Simulation summary

Crystal, Symmetry, Functional, Result
ZrTi3Fe2Al6, "R3m, no. 160", PBEsol, conventional cell volume (hexagonal axes) 542.7 Å³; number of formula units Z 3
CdZnSeTe, "Pmm2, no. 25", PBEsol, volume of the unit cell 111.2 Å³; number of formula units Z 1; volume per atom 27.81 Å³
La2CCl, R-3m, HSE06, "unit cell volume (hexagonal axes, 12 atoms) 282.7 Å³; volume per atom 23.56 Å³"
PbFCl-type SrFCl, -, PBE, unit cell volume 122.5 Å³; number of formula units Z 2
Ga4Sb3Bi, Pmm2, PET-MAD-S 1.6 (machine-learned potential), volume of the conventional unit cell 237.6 Å³; number of atoms in the cell 8; volume per atom 29.70 Å³
HfTiSi, "P-62m, no. 189", PET-OMat-S (machine-learned potential), cell volume V 155.5 Å³; number of atoms in the cell 9
BaIn2H2, P-3m1, PET-OMAD-S (machine-learned potential), volume of the unit cell (Z = 1) 100.7 Å³
Mg2CdZn2Te5, I-4m2, PET-MAD-S 1.6 (machine-learned potential), volume of the conventional unit cell 636.2 Å³; number of atoms in the cell 20